compound; space group; functional; result
Rh2MnGa; #225; GGA-PBEsol; volume of the unit cell (16 atoms) 214.8 Å³
Ti6Ga2C; #123; PET-MAD-S 1.6 (machine-learned potential); "volume of the unit cell 135.7 Å³; number of atoms in the cell 9"
beta-nickel monoaluminide; -; GGA-PBEsol; "volume of the unit cell 23.57 Å³; number of formula units Z 1"
Y3ScSi3; #14; r²SCAN; "volume of the unit cell 627.5 Å³; number of formula units Z 4"
Fe2AlB2; #65; SevenNet-l3i5 (machine-learned potential); "volume of the unit cell 92.39 Å³; number of formula units Z 2"
calcium metagermanate perovskite; #62; vdW-DF3-opt2; "volume of the unit cell (20 atoms) 210.4 Å³; volume per atom 10.52 Å³"
Li2BaP2O7; #15; r²SCAN; "volume of the unit cell (96 atoms) 1192 Å³; volume per atom 12.42 Å³"
BaCaN12; #6; SCAN+rVV10; "volume of the unit cell 198.5 Å³; number of formula units Z 1"
SnGe3S4; #65; GGA-PBEsol; "volume of the unit cell 323.0 Å³; number of atoms in the cell 16"
SnO2 (tin dioxide); #180; PBE+D3(BJ); "volume of the unit cell 205.8 Å³; number of formula units Z 3; volume per atom 22.87 Å³"
WAl5; #182; r²SCAN; volume of the unit cell (12 atoms) 181.2 Å³
Ti2IrPtSi4; Pm; GGA-PBEsol; "volume of the unit cell (8 atoms) 113.5 Å³; volume per atom 14.18 Å³"